DFT results

| compound | symmetry | functional | remark | total magnetic moment [μB per formula unit] |
|---|---|---|---|---|
| Ba2Sr3Si7 | P-62m | r²SCAN | - | 0.00 |
| CsMnBr3 | P63/mmc | LAK | in its own antiferromagnetic order | 0.00 |
| Hf5RhGa2 | I4/mcm | r²SCAN | the magnetic order is undecided | 0.82 |
| Fe3Pt | R-3m | r²SCAN | - | 9.08 |
| Mn8CoNi3Al4 | P-43m | PBEsol | doubtful | 6.63 |
| Sc5Ir3 | P63/mcm | r²SCAN | - | 0.00 |
| W3Mn | R-3m | LDA | another spin order may be lower | 1.13 |
| CsLuI3 | P63/mmc | r2SCAN+rVV10 | - | 0.00 |
| CsNbCl6 | Fm-3m | PBE | - | 0.00 |
| AgO2 | Cccm | r²SCAN | - | 0.00 |
| TaVS5 | Amm2 | PBEsol | - | 0.49 |
| CrGe2F6 | P-1 | revPBE0 | another spin order may be lower | 4.00 |
| spinel ZnCo2O4 | - | r²SCAN | - | 0.00 |
| Sr3ZnNb2O9 | P-3m1 | r²SCAN | - | 0.00 |
| RuNi2Ga | Fm-3m | PBEsol | another spin order may be lower | 1.14 |
| spinel FeCr2S4 | Fd-3m | PBE+U | - | 10.00 |